First-principles data

Q: What does r2SCAN+D3(BJ)-ATM give for YTiNO2 (space group I2_12_12_1)?
A: The conventional cell volume is 228.0 Å³, the number of formula units Z is 4 and the volume per atom is 11.40 Å³.

Q: What does DFT-r2SCAN give for Ca2MnSe3 (space group Pnma)?
A: The conventional cell volume (24 atoms) is 593.5 Å³.

Task: estimate the DFT-r2SCAN result for Co3Ni8 (space group C2/m).
Answer: cell volume V (Z = 2) 232.5 Å³

Task: estimate the DFT-PBEsol result for VSnO2 (space group R-3m).
Answer: unit cell volume (hexagonal axes, 12 atoms) 160.1 Å³

Q: What does r2SCAN+rVV10 give for C8H10N8O2 (space group P2_1/c)?
A: The unit cell volume (Z = 2) is 506.8 Å³.

Q: What does DFT-HSE06 give for Ag4ZrTe3S (space group Cm)?
A: The volume of the conventional unit cell is 523.4 Å³, the number of formula units Z is 2 and the volume per atom is 29.08 Å³.

Task: estimate the DFT-r2SCAN result for NaMn2Ge2 (space group I4/mmm).
Answer: unit cell volume 188.0 Å³ and number of atoms in the cell 10

Task: estimate the DFT-r2SCAN result for gadolinium zirconate (space group Fd-3m).
Answer: unit cell volume 1182 Å³ and number of formula units Z 8

Task: estimate the DFT-r2SCAN result for BaAg3Zn2 (space group Cmcm).
Answer: unit cell volume (Z = 4) 525.6 Å³

Q: What does PBE+D3(BJ) give for WHfS4 (space group R3m)?
A: The unit-cell volume (hexagonal axes) is 342.9 Å³ and the number of atoms in the cell is 18.

Q: What does PBE+D3(BJ) give for Mg3H4O5 (space group P-3m1)?
A: The unit cell volume is 98.24 Å³ and the number of formula units Z is 1.

Q: What does DFT-HSE06 give for Nb5Pt (space group Cmmm)?
A: The volume of the conventional unit cell (Z = 2) is 206.5 Å³.

Q: What does DFT-PBEsol give for Pb2HfZrO6 (space group Imm2)?
A: The cell volume V is 285.5 Å³, the number of formula units Z is 2 and the volume per atom is 14.27 Å³.

Q: What does r2SCANh give for magnesium bismuthate (space group P4_2/mnm)?
A: The unit cell volume (Z = 2) is 225.5 Å³.

Q: What does DFT-HSE06 give for Sb2Si2O7 (space group Imm2)?
A: The unit cell volume is 520.1 Å³ and the number of formula units Z is 2.

Task: estimate the DFT-r2SCAN result for Be3CaO4 (space group I-42m).
Answer: unit-cell volume (16 atoms) 138.8 Å³ and volume per atom 8.677 Å³

Task: estimate the DFT-PBE result for Fe6GaAs (space group P4/mmm).
Answer: volume of the conventional unit cell 94.48 Å³ and number of formula units Z 1

Q: What does PET-OMat-S (machine-learned potential) give for YHo3N4 (space group Pm-3m)?
A: The unit cell volume is 116.4 Å³, the number of atoms in the cell is 8 and the volume per atom is 14.55 Å³.

Q: What does DFT-PBE give for lithium arsenide (space group P6_3/mmc)?
A: The cell volume is 128.8 Å³, the number of atoms in the cell is 8 and the volume per atom is 16.10 Å³.

Q: What does DFT-HSE06 give for RbK2YI6 (space group R-3)?
A: The unit cell volume (hexagonal axes, 30 atoms) is 1522 Å³.

Q: What does DFT-PBEsol give for SrCaMgP2 (space group Cmc21)?
A: The volume of the unit cell is 483.7 Å³ and the number of formula units Z is 4.

Task: estimate the DFT-r2SCAN result for FeNi5 (space group P-6m2).
Answer: cell volume 64.36 Å³ and number of atoms in the cell 6

Task: estimate the r2SCAN+U result for BaBe2MnCl8 (space group R-3).
Answer: unit cell volume (hexagonal axes) 803.2 Å³ and number of atoms in the cell 36

Q: What does DFT-r2SCAN give for Pb2Sn2HgTe5 (space group Cm)?
A: The cell volume V is 674.8 Å³ and the number of atoms in the cell is 20.

Task: estimate the GFN1-xTB (tight binding) result for ZrMo2S8 (space group P-3m1).
Answer: unit cell volume 264.9 Å³ and number of formula units Z 1

Task: estimate the DFT (LDA) result for ZrSi4C3Ge2 (space group R3m).
Answer: unit cell volume (hexagonal axes) 411.3 Å³ and number of formula units Z 3

Task: estimate the CHGNet 0.3.0 (machine-learned potential) result for orthorhombic chromium arsenide.
Answer: unit cell volume (8 atoms) 122.3 Å³

Task: estimate the GFN1-xTB (tight binding) result for Si3GeC4 (space group Amm2).
Answer: unit cell volume 193.7 Å³ and number of atoms in the cell 16

Q: What does PET-MAD-S 1.6 (machine-learned potential) give for wurtzite magnesium selenide (space group P6_3mc)?
A: The volume of the conventional unit cell (4 atoms) is 105.6 Å³.

Q: What does r2SCAN+rVV10 give for Ta2RhIrSn2 (space group P-4m2)?
A: The unit cell volume (6 atoms) is 116.7 Å³ and the volume per atom is 19.45 Å³.

Task: estimate the DFT-r2SCAN result for SrLa2AlThN3 (space group I4mm).
Answer: unit cell volume 356.5 Å³ and number of formula units Z 2

Q: What does vdW-DF2 give for LiZnCl3 (space group Cmc2_1)?
A: The volume of the conventional unit cell (20 atoms) is 466.5 Å³ and the volume per atom is 23.33 Å³.